| Crystal | Space group | System | Functional | Remark | Result |
|---|---|---|---|---|---|
| Y₂HfTaN₄ | P2/m, No. 10 | - | r2SCAN | - | mean Bader basin volume (Y) 12.7 Å³; mean Bader basin volume (Hf) 11.0 Å³; mean Bader basin volume (Ta) 11.7 Å³; mean Bader basin volume (N) 13.0 Å³ |
| Cs₃Pm₂SmTe₆ | C2/m, No. 12 | - | r2SCAN+rVV10 | - | hole mass (along b) 0.39 m_e; hole mass (along a) 0.39 m_e; hole mass (normal to the ab plane) 2.5 m_e |
| La2AgIn3 | P3m1 | - | r2SCAN | - | bulk modulus 58 GPa |
| K₂Pt₃SnSe₆ | P3̄m1, No. 164 | temperature: 300 | HSE06 | - | lattice thermal conductivity in its best direction at 300 K by the Boltzmann equation in HSE06 2.24 W/(m K); mean lattice thermal conductivity with one isotope of each element at 300 K by the Boltzmann equation in HSE06 1.65 W/(m K); share of the heat-carrying phonons' scattering that is by four-phonon collisions at 300 K by the Boltzmann equation in HSE06 8.4 %; free path beyond which half of the heat is carried at 300 K by the Boltzmann equation in HSE06 30.0 nm; lattice thermal conductivity along a at 300 K by the Boltzmann equation in HSE06 2.24 W/(m K); lattice thermal conductivity along b at 300 K by the Boltzmann equation in HSE06 2.24 W/(m K) |
| MnFeNi4GaSi | P4/mmm | 1 + 1 superlattice | MACE-MPA-0 (machine-learned potential) | - | elastic constant C44 103.2 GPa; highest zone-centre vibration of the computed cell 293.1 cm⁻¹; Poisson's ratio (Hill average) 0.319; longitudinal speed of sound in a polycrystal 5.762 km/s; transverse speed of sound in a polycrystal 2.970 km/s; elastic Debye temperature 436.2 K |
| Er2In2S | R-3m | - | SevenNet-l3i5 (machine-learned potential) | - | elastic constant C44 2.30 GPa; Poisson's ratio (Hill average) 0.424 |
| Mg₂AlBO₄F₂ | Pnma, No. 62 | - | r2SCAN | - | energy of formation -3.24 eV/atom |
| Ta2Pd3Se8 | Pbam | Er on Pd's site, site 4g at 0.14 0.28 0 | HSE06 | 4f levels left out | transition level above valence band (+1/0) 0.82 eV; transition level below conduction band (+1/0) 0.42 eV |
| Nb₂Se | C2/m, No. 12 | - | r2SCAN | - | highest mode slope 2.6 cm-1/GPa; highest mode Gruneisen parameter 1.31; least Gruneisen parameter of modes from 50 cm-1 0.3; bulk modulus 128 GPa |
| ZnAl₆ | Cmcm, No. 63 | - | r2SCAN | - | states at the Fermi level per eV per atom of its element (Zn 3d) 0.018; states at the Fermi level per eV per atom of its element (Al 3p) 0.24 |
| NbWSi₂C₄ | P3m1, No. 156 | - | HSE06 | doubtful: it includes the strain energy of another functional's geometry | energy of formation 0.13 eV/atom |
| amorphous Sb₁₉Ge₁₂Se₆₉ | - | - | r2SCAN+rVV10 | a learned potential made the glass | density 4.73 g/cm³ |
| Na₂NiCl₂F₂ | C2/m, No. 12 | - | r2SCAN+U | - | electron density of states mass 8.4 m_e; effective density of conduction states at 300 K 6.1e+20 per cm³; distance to the next conduction band of its spin 0.56 eV; distance to the conduction bottom of the other spin 1.77 eV; hole mass 1.4 m_e; hole density of states mass 2.1 m_e |
| Li₂MgC₃ | P4̄n2, No. 118 | - | HSE06 | - | calculated band gap 2.17 eV |
| Zr6C2N | P-31m | - | r2SCAN | - | field gradient Vzz (Zr) 2.33 ×10²¹ V/m²; field gradient's asymmetry (Zr) 0.20; quadrupole coupling size (Zr) 9.90 MHz; highest NQR line (Zr) 2.95 MHz; field gradient Vzz (C) 0.10 ×10²¹ V/m²; field gradient's asymmetry (C) 0.00 |
| RbLiAl2Cl8 | R-3 | - | r2SCAN+SOC | - | valence spin splitting 0.00 meV; valence spin splitting coefficient α 0.00 eV Å; conduction spin splitting 0.00 meV; conduction spin splitting coefficient α 0.00 eV Å |
| Mg3Pt4Zn | C2/m | In substituting for Zn, 1 in 4 | r2SCAN+SOC | - | substitution energy 0.11 eV |
| CaTe₂O₅ | P2₁/c, No. 14 | positive charge carriers (holes) | r2SCAN+SOC | The holes are so heavy that they may hop rather than move in bands, which the calculation assumes | highest power factor over relaxation time (300 K) 5.7 ×10¹⁰ W/(m K² s) |
| LaMgInTe3 | Cmcm | - | r2SCAN+rVV10 | - | energy above hull 130 meV/atom; cohesive energy 3.80 eV/atom; density 5.26 g/cm³; formation energy with spin-orbit coupling -1.091 eV/atom |
| CuPt3O4 | Cmmm | - | r2SCAN+U | - | bulk modulus 191 GPa |
| CrOF₃ | P4₁, No. 76 | - | r2SCAN+U | - | vibrational free energy (50 K) 67 meV/atom; vibrational free energy (100 K) 65 meV/atom; vibrational free energy (200 K) 55 meV/atom; vibrational free energy (298 K) 37 meV/atom; vibrational free energy (600 K) -55 meV/atom; vibrational free energy (1000 K) -231 meV/atom |
| Ba₅Sb₂O₂ | Cc, No. 9 | - | r2SCAN+rVV10 | - | density 5.12 g/cm³; energy above competing phases 37 meV/atom; cohesive energy 4.49 eV/atom |
| Ca₂PdSn₂ | P4/mbm, No. 127 | - | r2SCAN | - | volume 25.5 Å³/atom |
| ScHf₇O₁₆ | Fm3̄m, No. 225 | - | r2SCAN0 | - | calculated band gap 0.00 eV |
| C₁₂H₁₂BN₈Tl | P1̄, No. 2 | - | r2SCAN+rVV10 | - | energy above hull 178 meV/atom; cohesive energy 5.02 eV/atom; density 2.32 g/cm³; formation energy with spin-orbit coupling -0.084 eV/atom |
| BiCdCl | Cm | - | r2SCAN+rVV10 | - | calculated least direct gap with spin-orbit coupling 0.31 eV |
| ilmenite MgTiO₃ | - | 2p3/2 core orbital of titanium | HSE06 | - | binding energy from the valence band top 454.84 eV |
| Sn₆SiO₈ | P6₃mc, No. 186 | - | r2SCAN | - | mean electron mass 0.48 m_e |
| Sn₇GeO₁₆ | Immm, No. 71 | V_{Ge} | r2SCAN with HSE06 band edges | - | emission width at 300 K (electron capture at charge +1) 0.50 eV |
| BaZnF₄ | Cmc2₁, No. 36 | - | r2SCAN | - | strongest Raman line 254 cm-1; strongest Raman line percent of area 16; strongest Raman line efficiency 6.5 ×10⁻⁹ per cm per sr; total Raman efficiency 41 ×10⁻⁹ per cm per sr; mean electronic permittivity 2.41 |
| Mn₂FeIr₂CoGa₂ | P4̄m2, No. 115 | - | r2SCAN | - | density 11.73 g/cm³; mean distance from Ga to its 8 nearest neighbours 2.583 Å |
| Y₃Sc₂In₂N₇ | I4/mmm, No. 139 | - | TM | - | calculated smallest direct gap 0.398 eV |